Computed values

Nb<sub>2</sub>GaAl<sub>3</sub> (#166); DFT-PBEsol; cell volume (hexagonal axes) 277.6 Å³; number of formula units Z 3; volume per atom 15.42 Å³
Mo<sub>4</sub>W<sub>5</sub> (#164); DFT-r2SCAN; cell volume 142.0 Å³; number of atoms in the cell 9; volume per atom 15.78 Å³
CuAu-ordered CuInS2 (P-4m2); MS2; cell volume 85.01 Å³; number of atoms in the cell 4
WCrAl (#156); DFT-r2SCAN; cell volume 42.96 Å³; number of formula units Z 1
La<sub>4</sub>O<sub>4</sub>BrClI<sub>2</sub> (#107); DFT-PBEsol (remark: doubtful: it relaxed to a cell whose proportions differ from the given one's by over 8%); cell volume 545.2 Å³; number of atoms in the cell 24
Rb<sub>3</sub>SbS<sub>3</sub> (#198); DFT-r2SCAN; cell volume (28 atoms) 968.2 Å³
SrSiO3 (Pm-3m); DFT-HSE06; cell volume (Z = 1) 48.74 Å³
L13 Pt<sub>3</sub>Cu; DFT-r2SCAN; cell volume 115.8 Å³; number of formula units Z 2